First-principles data

Calculations on LaRh3Si2 (Imma) with r²SCAN yield a cell volume V (24 atoms) of 394.1 Å³. Calculations on Mg₄InPSe₄ (P3m1) with r2SCAN+rVV10 yield a volume of the unit cell of 2076 Å³ and a number of atoms in the cell of 80. Calculations on iridium diphosphide (P2₁/c) with r²SCAN yield a cell volume of 183.2 Å³ and a number of atoms in the cell of 12. Calculations on CoNi3Si4 (Pm) with GGA-PBE yield a unit cell volume of 97.61 Å³ and a number of atoms in the cell of 8. With GGA-PBE, we obtain for Sn₅Ge₂Si₅ (Pmm2) a cell volume V (12 atoms) of 328.0 Å³. With HSE, we obtain for thorium nitride fluoride (Pmmn) a conventional cell volume (Z = 4) of 194.5 Å³. Calculations on SrHfGeO₅ (C2/c) with HSE yield a volume of the conventional unit cell (Z = 4) of 449.9 Å³. With MACE-MPA-0+D3(BJ) (machine-learned potential), we obtain for LiAgIn₂S₄ (I4̄) a unit cell volume (Z = 2) of 372.4 Å³. With r²SCAN, we obtain for Mo₅Pt₃ (Cmmm) a cell volume of 244.3 Å³ and a number of atoms in the cell of 16. With WC, we obtain for Hf2VB6 (P6/mmm) a cell volume (9 atoms) of 82.35 Å³ and a volume per atom of 9.150 Å³. Calculations on SiGe₂N₄ (Imma) with GGA-PBEsol yield a unit cell volume of 262.3 Å³ and a number of atoms in the cell of 28. Calculations on MnCo₂Al₃ (P4/mmm) with r²SCAN yield a volume of the conventional unit cell of 72.24 Å³, a number of atoms in the cell of 6 and a volume per atom of 12.04 Å³.